Calculated properties

tetragonal PtHg₂ in P4/mmm / MS2 / unit-cell volume (3 atoms): 65.36 Å³
tetragonal Ti₃TaCoAl₅ in P4mm / EAM (force field) (remark: doubtful: it relaxed to a cell whose proportions differ from the given one's by over 8%) / unit-cell volume: 167.1 Å³ / number of atoms in the cell: 10
hexagonal Ba₂ZnCuP₂ in P-6m2 / r²SCAN / unit-cell volume (6 atoms): 143.9 Å³ / volume per atom: 23.99 Å³
YSb2O4Br in P4/mmm / r²SCAN / unit-cell volume (Z = 1): 130.5 Å³ / volume per atom: 16.31 Å³
rhombohedral V₂IrNiSi₂ in R3m / PBEsol / unit-cell volume (hexagonal axes): 258.7 Å³ / number of formula units Z: 3
TiMo2Ni9 in Fmmm / r2SCAN+rVV10 / unit-cell volume: 547.8 Å³ / number of formula units Z: 4
zinc-blende CdS in F-43m / LAK / unit-cell volume: 211.8 Å³ / number of formula units Z: 4
orthorhombic GeSeS in Pnna / vdW-DF-cx / unit-cell volume (12 atoms): 281.9 Å³ / volume per atom: 23.49 Å³
HfTa3Ge4Sb3Te in P4mm / r²SCAN / unit-cell volume (Z = 1): 235.6 Å³ / volume per atom: 19.63 Å³
trigonal NiTeSe in P3m1 / LDA / unit-cell volume (Z = 1): 57.47 Å³
Mg2Pd3Sb in C2/m / SevenNet-l3i5 (machine-learned potential) / unit-cell volume: 204.8 Å³ / number of atoms in the cell: 12
Ag4Hg2SiGeS2Te6 in Cm / PBEsol / unit-cell volume: 908.7 Å³ / number of atoms in the cell: 32
tetragonal SrCu₄P₃ in P4/mmm / r²SCAN / unit-cell volume: 122.6 Å³ / number of formula units Z: 1 / volume per atom: 15.33 Å³
CsMo3O9 in P6/mmm / r2SCAN+rVV10 / unit-cell volume: 179.1 Å³ / number of atoms in the cell: 13
Fe2Mn in P-3m1 / PBEsol (remark: not the ground state) / unit-cell volume (3 atoms): 30.39 Å³ / volume per atom: 10.13 Å³
orthorhombic TiMo₂Si₆ in C222 / PBE / unit-cell volume: 247.2 Å³ / number of atoms in the cell: 18 / volume per atom: 13.73 Å³